{"compound": "Cu2CdSiSe4", "space_group": "I-42m", "method": "r2SCAN meta-GGA", "copper electric field gradient (Vzz) [×10²¹ V/m²]": -0.57, "ηQ(Cu)": 0.00, "abs(CQ) for Cu [MHz]": 3.01, "position of the highest-frequency peak in the copper NQR spectrum [MHz]": 1.51, "cadmium electric field gradient (Vzz) [×10²¹ V/m²]": 6.36, "ηQ(Cd)": 0.00}
{"compound": "LaAg2Sn2", "space_group": "P2_1/m", "method": "r2SCAN meta-GGA", "lanthanum electric field gradient (Vzz) [×10²¹ V/m²]": 4.94, "ηQ(La)": 0.02, "abs(CQ) for La [MHz]": 24.6, "position of the highest-frequency peak in the lanthanum NQR spectrum [MHz]": 5.27}
{"compound": "La2Pt4GaSb3", "space_group": "P-4m2", "method": "r2SCAN meta-GGA", "lanthanum electric field gradient (Vzz) [×10²¹ V/m²]": -2.63, "ηQ(La)": 0.13, "abs(CQ) for La [MHz]": 13.1, "position of the highest-frequency peak in the lanthanum NQR spectrum [MHz]": 2.80, "gallium electric field gradient (Vzz) [×10²¹ V/m²]": -4.81, "ηQ(Ga)": 0.00}
{"compound": "La3IrPt2Sn3", "space_group": "P-62m", "method": "r2SCAN meta-GGA", "lanthanum electric field gradient (Vzz) [×10²¹ V/m²]": -5.88, "ηQ(La)": 0.90, "abs(CQ) for La [MHz]": 29.3, "position of the highest-frequency peak in the lanthanum NQR spectrum [MHz]": 5.73, "tin electric field gradient (Vzz) [×10²¹ V/m²]": -10.1, "ηQ(Sn)": 0.61}
{"compound": "Ni4AuS8", "space_group": "F-43m", "method": "r2SCAN meta-GGA", "nickel electric field gradient (Vzz) [×10²¹ V/m²]": -0.73, "ηQ(Ni)": 0.00, "abs(CQ) for Ni [MHz]": 2.86, "position of the highest-frequency peak in the nickel NQR spectrum [MHz]": 1.43, "gold electric field gradient (Vzz) [×10²¹ V/m²]": 0.00}
{"compound": "Na3Mn3CrSe8", "space_group": "R-3m", "method": "r2SCAN meta-GGA", "sodium electric field gradient (Vzz) [×10²¹ V/m²]": -0.49, "ηQ(Na)": 0.10, "abs(CQ) for Na [MHz]": 1.22, "position of the highest-frequency peak in the sodium NQR spectrum [MHz]": 0.612, "manganese electric field gradient (Vzz) [×10²¹ V/m²]": 0.52, "ηQ(Mn)": 0.25}
{"compound": "La2PtCu", "space_group": "Amm2", "method": "r2SCAN meta-GGA", "copper electric field gradient (Vzz) [×10²¹ V/m²]": 3.40, "ηQ(Cu)": 0.73, "abs(CQ) for Cu [MHz]": 18.1, "position of the highest-frequency peak in the copper NQR spectrum [MHz]": 9.82}
{"compound": "Sr8Au2In", "space_group": "C2/m", "method": "r2SCAN meta-GGA", "indium electric field gradient (Vzz) [×10²¹ V/m²]": 0.71, "ηQ(In)": 0.88, "abs(CQ) for In [MHz]": 13.3, "position of the highest-frequency peak in the indium NQR spectrum [MHz]": 2.07}
{"compound": "Hf6CuBi2", "space_group": "P-62m", "method": "r2SCAN meta-GGA", "copper electric field gradient (Vzz) [×10²¹ V/m²]": -2.40, "ηQ(Cu)": 0.00, "abs(CQ) for Cu [MHz]": 12.8, "position of the highest-frequency peak in the copper NQR spectrum [MHz]": 6.38, "bismuth electric field gradient (Vzz) [×10²¹ V/m²]": 2.71, "ηQ(Bi)": 0.00}
{"compound": "FeGeOTe", "space_group": "P4/nmm", "method": "r2SCAN meta-GGA", "iron electric field gradient (Vzz) [×10²¹ V/m²]": 5.98, "ηQ(Fe)": 0.04, "germanium electric field gradient (Vzz) [×10²¹ V/m²]": -4.17, "ηQ(Ge)": 0.02, "abs(CQ) for Ge [MHz]": 19.8, "position of the highest-frequency peak in the germanium NQR spectrum [MHz]": 3.29}
{"compound": "Rb2Pu3AsO12", "space_group": "P-1", "method": "r²SCAN+U", "rubidium electric field gradient (Vzz) [×10²¹ V/m²]": -1.09, "ηQ(Rb)": 0.43, "abs(CQ) for Rb [MHz]": 3.51, "position of the highest-frequency peak in the rubidium NQR spectrum [MHz]": 1.81, "arsenic electric field gradient (Vzz) [×10²¹ V/m²]": -8.85, "ηQ(As)": 0.16}
{"compound": "ScRuPdZn", "space_group": "Pmmm", "method": "r2SCAN meta-GGA", "zinc electric field gradient (Vzz) [×10²¹ V/m²]": -2.51, "ηQ(Zn)": 0.95, "abs(CQ) for Zn [MHz]": 7.40, "position of the highest-frequency peak in the zinc NQR spectrum [MHz]": 1.97}